DFT results

According to LDA, hexagonal Na₂SSe (P6₃mc) (remark: doubtful) has a hole effective mass (harmonic mean over directions) of 0.542 m_0.
At the r2SCAN level, tetragonal As₃Cu₄La (P4/mmm) shows a stiffness coefficient c11 of 168 GPa, a stiffness coefficient c12 of 47.9 GPa, a stiffness coefficient c13 of 83.6 GPa, a stiffness coefficient c33 of 110 GPa, a stiffness coefficient c44 of 31.5 GPa and a stiffness coefficient c66 of 32.3 GPa.
According to r2SCAN+rVV10, PbO (Pnma) (at 300 K) has a median mean free path of heat-carrying phonons of 9.6 nm, a median velocity of the phonons responsible for heat conduction of 1.8 km/s and a median lifetime of the phonons responsible for heat conduction of 6.0 ps.
According to r2SCAN+SOC, the (10-10) surface of IrPt2 (P-3m1) (21.5 Å film) has a density of states within about 0.2 eV of the Fermi energy of 1.326 states/eV per atom.
According to PBEsol, tetragonal Pt₂Sc (I4/mmm) (remark: without LO-TO splitting) has a highest-frequency Γ mode without LO–TO splitting of 219 cm-1.
At the r2SCAN level, orthorhombic HfMg₃O₅ (Cmcm) shows a V/N of 9.9 A^3/atom.
According to PBEsol+DMFT, V2GaS4 (I41/amd) (+2% uniaxial strain along [110], other dimensions held) has a largest screened d-shell local moment in the paramagnetic phase of 2.394 μ_B and a largest equal-time local magnetic moment of any d shell of 2.693 μ_B.
According to r2SCAN+rVV10 with HSE06 band edges, the point defect B_W in 2H-Se₂W (in the growth that favours it most) (remark: further charges may be stable) has a formation energy (charge +1, Fermi level at VBM) of 3.59 eV, a formation energy (charge 0, Fermi level at VBM) of 3.52 eV and a formation energy (charge -1, Fermi level at VBM) of 4.13 eV.
According to PET-OMAD-S (machine-learned potential), orthorhombic As₄PdSr₃ (Immm) has a lowest optical-branch frequency at the BZ center (negative for an imaginary mode) of 50.33 cm-1.
According to r2SCAN+rVV10 with HSE06 band edges, the point defect I_Te in tetragonal BeCd₃Te₄ (I-42m) (in the growth that favours it most) has a formation energy with the Fermi level at midgap of 0.55 eV.
According to phonons at Γ and the response to a field (r2SCAN), Be2GeSiP4 (I-4) has a static dielectric constant εs (AMSET input) of 10.3 and an effective polar-mode energy Epo of 54 meV.
According to GW (G0W0@r2SCAN), rhombohedral Mg₃O₆Te (R-3) (start: r²SCAN) has a calculated band gap Eg of 6.34 eV.